First-principles data

Zn2GaVN4 (space group Pbca, #61), point defect C(N); r²SCAN, against HSE06's band edges; dopant acceptor level above the VBM: 0.84 eV; ionization energy of the deepest defect level, measured from the nearer band edge: 0.84 eV